With DFT-r2SCAN, we obtain for CeOs₄P₁₂ in Im3̄ a CV at 50 K of 49 J/(mol K), a CV at 100 K of 146 J/(mol K), a CV at 200 K of 294 J/(mol K), a CV at 298 K of 355 J/(mol K), a CV at 600 K of 405 J/(mol K) and a CV at 1000 K of 416 J/(mol K). Calculations on Ba₂Bi₂O₇ in Imma with DFT-r2SCAN yield a CV at 50 K of 57 J/(mol K), a CV at 100 K of 120 J/(mol K), a CV at 200 K of 196 J/(mol K), a CV at 298 K of 230 J/(mol K), a CV at 600 K of 262 J/(mol K) and a CV at 1000 K of 270 J/(mol K). Calculations on (UO2)2(C2O4)(OH)2·2H2O in P-1 with r²SCAN+rVV10 yield a CV at 50 K of 68 J/(mol K), a CV at 100 K of 150 J/(mol K), a CV at 200 K of 251 J/(mol K), a CV at 298 K of 317 J/(mol K), a CV at 600 K of 420 J/(mol K) and a CV at 1000 K of 473 J/(mol K). With DFT-r2SCAN, we obtain for defect chalcopyrite zinc gallium selenide (ZnGa2Se4) in I4̄ a CV at 50 K of 57.4 J/(mol K), a CV at 100 K of 113.4 J/(mol K), a CV at 200 K of 154.0 J/(mol K), a CV at 298 K of 164.5 J/(mol K), a CV at 600 K of 172.2 J/(mol K) and a CV at 1000 K of 173.6 J/(mol K). Measurements on ZnGa2Se4 (phase not stated) find a heat capacity of 166.6 J/(mol K) (300 K, smoothed values). With DFT-r2SCAN, we obtain for Ho2Si2O7 in Pnma a CV at 50 K of 30 J/(mol K), a CV at 100 K of 79 J/(mol K), a CV at 200 K of 147 J/(mol K), a CV at 298 K of 188 J/(mol K), a CV at 600 K of 242 J/(mol K) and a CV at 1000 K of 262 J/(mol K). With DFT-r2SCAN, we obtain for CuHg2GaS4 in I-4 a CV at 50 K of 69.6 J/(mol K), a CV at 100 K of 119.2 J/(mol K), a CV at 200 K of 168.0 J/(mol K), a CV at 298 K of 184.0 J/(mol K), a CV at 600 K of 195.2 J/(mol K) and a CV at 1000 K of 198.4 J/(mol K). With DFT-r2SCAN, we obtain for Ba₂BiAlO₆ in Fm3̄m a CV at 50 K of 36 J/(mol K), a CV at 100 K of 99 J/(mol K), a CV at 200 K of 175 J/(mol K), a CV at 298 K of 208 J/(mol K), a CV at 600 K of 237 J/(mol K) and a CV at 1000 K of 245 J/(mol K). With DFT-r2SCAN, we obtain for CuGe₂P₃ in Imm2 a CV at 50 K of 27.6 J/(mol K), a CV at 100 K of 66.6 J/(mol K), a CV at 200 K of 112.8 J/(mol K), a CV at 298 K of 130.8 J/(mol K), a CV at 600 K of 144.6 J/(mol K) and a CV at 1000 K of 147.6 J/(mol K). Experimentally, CuGe2P3 (phase not stated) has a heat capacity of 130 J/(mol K) (300 K). With DFT-r2SCAN, we obtain for Na₆ZnS₄ in P6₃mc a CV at 50 K of 70 J/(mol K), a CV at 100 K of 168 J/(mol K), a CV at 200 K of 239 J/(mol K), a CV at 298 K of 257 J/(mol K), a CV at 600 K of 270 J/(mol K) and a CV at 1000 K of 273 J/(mol K). Calculations on La₄MgSi₃O₁₃ in P6₃ with DFT-r2SCAN yield a CV at 50 K of 63 J/(mol K), a CV at 100 K of 170 J/(mol K), a CV at 200 K of 307 J/(mol K), a CV at 298 K of 380 J/(mol K), a CV at 600 K of 472 J/(mol K) and a CV at 1000 K of 504 J/(mol K). With DFT-r2SCAN, we obtain for magnesium orthostannate (Mg2SnO4) in Pbam a CV at 50 K of 10.5 J/(mol K), a CV at 100 K of 41.3 J/(mol K), a CV at 200 K of 99.4 J/(mol K), a CV at 298 K of 130.2 J/(mol K), a CV at 600 K of 161.0 J/(mol K) and a CV at 1000 K of 169.4 J/(mol K). With r²SCAN+rVV10, we obtain for calcium formate (C2H2CaO4) in P4₃2₁2 a CV at 50 K of 36.9 J/(mol K), a CV at 100 K of 75.6 J/(mol K), a CV at 200 K of 109.8 J/(mol K), a CV at 298 K of 126.0 J/(mol K), a CV at 600 K of 164.7 J/(mol K) and a CV at 1000 K of 191.7 J/(mol K).